{"compound": "Co4MnS8", "space_group": "C2/m", "method": "r²SCAN", "G [GPa]": 45, "Young's modulus [GPa]": 111}
{"compound": "C8H7BF4O2Si", "space_group": "P-1", "method": "r2SCAN+rVV10", "convex hull distance ΔE_hull [meV atom⁻¹]": 436, "E_coh per atom [eV per atom]": 5.03, "ρ [g/cc]": 1.65}
{"compound": "ScTiTaO6", "space_group": "P42nm", "method": "r²SCAN", "maximum clamped-ion Pockels coefficient [pm/V]": 0.43}
{"compound": "CaPtIn", "space_group": "Pnma", "method": "r²SCAN", "high-frequency edge of the phonon DOS [cm^-1]": 203, "average phonon wavenumber [cm^-1]": 121, "Debye temperature from the first moment of the phonon density of states [K]": 232, "widest phononic band gap [cm^-1]": 0, "vibrational energy at 0 K [meV atom⁻¹]": 22.5, "specific heat c_v at 298 K [J g⁻¹ K⁻¹]": 0.207}
{"compound": "TlInPo2", "space_group": "I4/mcm", "method": "HSE", "computed direct gap E_g^dir [eV]": 0.61, "computed band gap including spin-orbit coupling [eV]": 0.25, "computed direct band gap with SOC [eV]": 0.31}
{"compound": "K2YbMoO4(PO4)", "space_group": "Ibca", "method": "r2SCAN shifted to the HSE06 gap", "E_onset (direct absorption, α = 1/μm) [eV]": 4.80, "computed blueshift of the absorption onset from the bandgap [eV]": 0.02, "E_onset (direct absorption, α = 10/μm) [eV]": 8.63, "direct optical absorption coefficient α at λ = 589 nm [per μm]": 0.00, "photovoltaic efficiency limit of a 0.5 μm film from direct optical transitions [%]": 0.0}
{"compound": "NiPt2In4", "space_group": "R-3m", "method": "r²SCAN", "mean Ni Bader volume [Å^3]": 14.9, "mean Pt Bader volume [Å^3]": 24.7, "mean In Bader volume [Å^3]": 19.5}
{"compound": "LaCoB3O7", "space_group": "Cmme", "system": "(221) surface, ending in 2 O over B, from the bulk band edges", "method": "HSE", "valence band maximum below the vacuum level [eV]": 6.63}
{"compound": "Ca3IrGa3", "space_group": "C2/m", "method": "r²SCAN", "unscreened Drude plasma energy [eV]": 2.88, "minimum principal-axis bare plasma energy ħω_p,min [eV]": 1.84, "ħω of the lowest plasmon [eV]": 12.72, "−Re(ε)/Im(ε) at a wavelength of 633 nm": 0.13, "solar energy absorption of an opaque layer [%]": 45, "visible light transmission (VLT) through a 10 nm film [%]": 31}
{"compound": "LaAg2Zn", "space_group": "Cmcm", "method": "r²SCAN", "formation enthalpy [eV per atom]": -0.27}
{"compound": "AgZn4Ga", "space_group": "C2/c", "method": "r²SCAN", "width of the hyperbolic frequency range [eV]": 0.00, "mean interband ε″ (800–2500 nm)": 70}
{"compound": "Li6AsO5I", "space_group": "F-43m", "method": "DFT-LDA", "hole effective mass (harmonic mean over directions) [mₑ]": 2.278}
{"compound": "Pd3AuBi2Sb6", "space_group": "R-3", "method": "r²SCAN", "colour parameter L*": 84, "colour parameter a*": 0.00, "CIELAB yellow-blue coordinate b*": -2, "CIELAB chroma C*": 2}
{"compound": "Sr2CaSnO", "space_group": "P4/mmm", "method": "r2SCAN+rVV10", "Ca quadrupolar coupling magnitude [MHz]": 3.66, "highest Ca NQR frequency [MHz]": 0.784, "V_zz(Sn) [×10²¹ V/m²]": -6.52, "(V_xx − V_yy)/V_zz at the Sn site": 0.00, "V_zz(O) [×10²¹ V/m²]": 1.70, "(V_xx − V_yy)/V_zz at the O site": 0.00}
{"compound": "MoxW1−xSe2 (x = 0.629)", "space_group": "R3m", "system": "random alloy", "method": "HSE", "computed band gap including spin-orbit coupling [eV]": 1.38, "computed direct gap E_g^dir [eV]": 1.92, "computed band-gap bowing [eV]": 0.06, "E_g bowing b including spin-orbit effects [eV]": 0.00}
{"compound": "Mg2CdS3", "space_group": "Cmc21", "system": "temperature: 300", "method": "derived from AMSET without the carriers' screening of phonons (r2SCAN's bands fitted to HSE06's, with spin-orbit coupling), and from the phonons' Boltzmann equation (r2SCAN+rVV10)", "dimensionless figure of merit at 600 K, optimised over electron concentration, with the phonon thermal conductivity scaled from 300 K": 0.0418}
{"compound": "GaAl2N3", "space_group": "Cc", "system": "Mg substitutional on Ga (Mg(Ga))", "method": "r2SCAN with HSE06 band edges", "remark": "further charges may be stable", "(0/1-) defect level above the top of the valence band [eV]": 0.99, "(0/1-) defect level below the bottom of the conduction band [eV]": 3.58}
{"compound": "Ca2LaTaN4", "space_group": "Pmn21", "system": "holes", "method": "r2SCAN + SOC", "thermoelectric power at 900 K and a carrier density of 1e+18 cm⁻³ [μV K⁻¹]": 782, "thermoelectric power at 900 K and a carrier density of 1e+19 cm⁻³ [μV K⁻¹]": 584, "thermoelectric power at 900 K and a carrier density of 1e+20 cm⁻³ [μV K⁻¹]": 387, "thermoelectric power at 900 K and a carrier density of 1e+21 cm⁻³ [μV K⁻¹]": 198}
{"compound": "WCl6", "space_group": "R-3", "method": "r2SCAN+rVV10", "V_zz(W) [×10²¹ V/m²]": -0.053, "(V_xx − V_yy)/V_zz at the W site": 0.00, "V_zz(Cl) [×10²¹ V/m²]": 9.82, "(V_xx − V_yy)/V_zz at the Cl site": 0.04, "Cl quadrupolar coupling magnitude [MHz]": 19.4, "highest Cl NQR frequency [MHz]": 9.70}
{"compound": "Sr3Ti2O6", "space_group": "Imm2", "method": "r²SCAN", "remark": "the magnetic order is undecided", "magnetic moment [Bohr magnetons per atom]": 0.02}
{"compound": "BaFeRhO6", "space_group": "P312", "method": "r²SCAN", "remark": "doubtful", "second-order elastic constant C44 [GPa]": 34.46, "Poisson's ratio ν_H in the Hill approximation": 0.332, "longitudinal wave speed c_L in a polycrystal [km/s]": 5.579, "isotropic aggregate V_S [km/s]": 2.799, "Debye temperature from elastic constants [K]": 386.1}
{"compound": "Na3Bi", "space_group": "P-3c1", "system": "Bi vacancy (V(Bi))", "method": "r2SCAN+rVV10 with HSE06 band edges", "remark": "further charges may be stable", "unpaired-electron count n_unp at a net charge of +2": 1}
{"compound": "TiPd9Sn2", "space_group": "P4/mmm", "method": "r²SCAN", "formation enthalpy [eV per atom]": -0.56}
{"compound": "RbCu2VS4", "space_group": "Ama2", "system": "vanadium antisite on the Cu site, 4b site (0.25, 0.4, 0.25)", "method": "HSE", "(1+/0) defect level above the top of the valence band [eV]": 0.91, "(1+/0) defect level below the bottom of the conduction band [eV]": 1.24, "(0/1-) defect level above the top of the valence band [eV]": 1.33, "(0/1-) defect level below the bottom of the conduction band [eV]": 0.82, "(1-/2-) defect level above the top of the valence band [eV]": 1.75, "(1-/2-) defect level below the bottom of the conduction band [eV]": 0.40}